{"formula": "orthorhombic AgMgCsS2", "sg": "Cmme, #67", "xc": "optPBE-vdW", "theoretical electronic band gap [eV]": 2.4}
{"formula": "Ba2MgAs2", "sg": "Cmc21", "case": "Mg vacancy, in the growth that favours it most", "xc": "r2SCAN+rVV10 with HSE06 band edges", "formation energy at the VBM for charge state -1 [eV]": 2.41, "formation energy at the VBM for charge state -2 [eV]": 2.66}
{"formula": "CsRbBr2", "sg": "P4/mmm", "xc": "DFT (LDA)", "theoretical electronic band gap [eV]": 3.8}
{"formula": "monoclinic NbTiI6", "sg": "C2/m, #12", "xc": "r2SCAN+U+rVV10", "Js [T]": 0.079}
{"formula": "orthorhombic Ga3ScO6", "sg": "Pna2_1, #33", "xc": "a learned potential, harmonic, on a structure that the potential relaxed and DFT didn't", "lowest Γ-point optical phonon frequency from a machine-learned potential (negative if imaginary) [cm-1]": 99, "maximum phonon frequency at Γ from a machine-learned interatomic potential (no NAC) [cm-1]": 806, "phonon ω_min over cell-doubling q (ML potential, < 0 if imaginary) [cm-1]": 63, "wavenumber of the largest imaginary mode from a machine-learned force field (written as negative, 0 if absent) [cm-1]": 0, "phonon ω_max (MLIP) [cm-1]": 813, "average vibrational frequency calculated with a machine-learned force field [cm-1]": 395}
{"formula": "EuBi3O4Cl4", "sg": "Pmm2", "xc": "r2SCAN+rVV10 shifted to the HSE06 gap", "theoretical energy difference ΔE (absorption onset minus band gap) [eV]": 0.00, "photon energy at which the direct absorption coefficient reaches 10 μm⁻¹ [eV]": 3.49, "589 nm absorption coefficient due to k-conserving transitions [per μm]": 2.7, "ideal solar conversion efficiency of a 0.5 micron thick PV cell without phonon-assisted absorption [%]": 21.6}
{"formula": "BaSrMgGa", "sg": "F-43m", "xc": "DFT (r2SCAN)", "bulk modulus B [GPa]": 23}
{"formula": "orthorhombic Mo3Al2O12", "case": "Nb_Mo center, Wyckoff position 8d at (0.15, 0.1, 0.38)", "xc": "r2SCAN with HSE06 band edges", "zero-phonon line energy E_ZPL for capture of an electron by the defect with charge 0 [eV]": 3.42, "Franck–Condon shift for electron capture at charge 0 [eV]": 0.91, "average vibrational quantum for electron capture by a centre of charge 0 [meV]": 77, "Huang–Rhys factor (lower bound) for electron capture in the 0 charge state": 11.8, "configuration-coordinate crossing-point barrier for electron capture by the 0 charge state [eV]": 1.73, "free-to-bound emission peak (radiative electron capture, initial q = 0) [eV]": 2.51}
{"formula": "Ca2Au3Bi", "sg": "Pmm2", "xc": "DFT (r2SCAN)", "L* (CIELAB colour)": 70, "CIE 1976 a* coordinate": 7, "CIELAB yellow-blue coordinate b*": -1, "chroma C*": 8}
{"formula": "monoclinic VCsS2", "sg": "C2/c, #15", "xc": "r2SCAN+rVV10", "principal EFG component Vzz at the Cs site [×10²¹ V/m²]": -3.54, "asymmetry parameter of the electric field gradient at Cs": 0.80, "size of the Cs NMR quadrupolar coupling CQ [MHz]": 0.294, "highest nuclear quadrupole resonance frequency of cesium [MHz]": 0.059, "principal EFG component Vzz at the V site [×10²¹ V/m²]": -7.97, "asymmetry parameter of the electric field gradient at V": 0.21}
{"formula": "Ac2UO6", "sg": "Immm", "xc": "DFT (r2SCAN)", "me* along a [mₑ]": 1.8}
{"formula": "Ni2Ir2Cu", "sg": "P-1", "xc": "DFT (r2SCAN)", "magnetic moment per atom [μ_B/atom]": 0.0}